C$_{49}$-TiSi$_{2}$/Si (100) Schottky junction, with Al segregated at the interface | r2SCAN with HSE06 band edges (remark: this method failed its lab check) | electron barrier 0.70 eV | hole barrier 0.42 eV
TiB$_{2}$/ZnO (0001) Schottky junction | r2SCAN with HSE06 band edges (remark: this method failed its lab check) | electron barrier -0.75 eV | hole barrier 3.25 eV
Pd$_{3}$S (001) [Cmcm]/CuBS$_{2}$ (110) [I$\bar{4}$2d] stack | r2SCAN+rVV10 with HSE06 band edges (remark: this method failed a lab check: a barrier's change between two metals on one substrate) | electron barrier 1.53 eV | hole barrier 1.20 eV
La$_{0.8}$Zr$_{0.2}$O$_{1.6}$/Si$_{3}$Ge | r2SCAN with hybrid band edges (remark: a learned potential made the glass; this method failed its lab check) | electron barrier 2.069 eV | hole barrier 2.49 eV